| Crystal | Space group | Case | experiment | Theory | Result |
|---|---|---|---|---|---|
| Pbcn W2C(101) on F-43m AlSb(110) | - | - | - | r2SCAN+rVV10 | shortest distance across 2.03 Å; interface dipole 0.03 eV |
| Pt(100) on Lu₂O₃(100) | - | - | - | r2SCAN+rVV10 | shortest distance across 2.03 Å; interface dipole 0.833 eV |
| Ag₃PTe₄ | Pmn2₁ | - | - | r2SCAN+rVV10 shifted to the HSE06 gap | computed onset above band gap 0.05 eV; onset of direct absorption at 10 per μm 1.49 eV; direct absorption at 589 nm 21 per μm; efficiency of an ideal solar cell 0.5 μm thick by direct absorption 19.4 % |
| VZnHgGa | Pmmm | - | - | PBEsol+DMFT | largest lasting moment of a d shell in the paramagnet 1.262 μB; largest instantaneous moment of a d shell 2.355 μB; mass enhancement of the quasiparticles 2.267 |
| cadmium diarsenide | P4₁2₁2 | - | CdAs2 (I4122): density 5.8 g/cm³ (directly measured) | r2SCAN+rVV10 | density 5.38 g/cm³; energy above competing phases 22 meV/atom; cohesive energy 2.59 eV/atom |
| HfZn8 | I4/mmm | (110) surface, 11.7 Å film | - | HSE06 | work function 4.21 eV |
| RaSr2Bi2 | P-3m1 | - | - | r2SCAN+rVV10 | electron density of states mass 0.14 m_e; effective density of conduction states at 300 K 1.3e+18 per cm³; distance to the next conduction band 1.01 eV; hole mass 1.1 m_e; hole density of states mass 2.6 m_e; effective density of valence states at 300 K 1.1e+20 per cm³ |
| rhombohedral Ga₂O₃(0001) grown on TeO₃(0001) | - | - | - | r2SCAN+rVV10 with HSE06 band edges | valence offset (film less substrate) 0.363 eV; conduction offset (film less substrate) 1.85 eV |
| ZnNi₂WO₆ | R3 | - | - | r²SCAN | formation energy -1.71 eV/atom |
| Sr₈Cu₈O₁₇ | C2/m | - | - | r²SCAN | states at the Fermi level 0.21 per eV per atom |
| TiPtZn2 | F-43m | - | - | r²SCAN | computed band gap with spin-orbit coupling 0.00 eV |
| NbTe₃ | Cmcm | - | - | r2SCAN+rVV10 | computed band gap with spin-orbit coupling 0.00 eV |